formula; symmetry; system; method; maximum power factor divided by relaxation time at room temperature [×10¹⁰ W/(m K² s)]; maximum power factor divided by relaxation time at 600 K [×10¹⁰ W/(m K² s)]; maximum power factor divided by relaxation time at 900 K [×10¹⁰ W/(m K² s)]
Ba3WO6; P-1; holes; r2SCAN with spin–orbit coupling; 9.5; 9.8; 10